[r²SCAN+rVV10] BN (0001) (P6₃/mmc) on TiC (100) (Fm3̄m) (remark: this method missed its lab check): out-of-plane static permittivity of the film's bulk crystal = 3.34, bulk high-frequency dielectric constant of the film material along the film normal = 2.77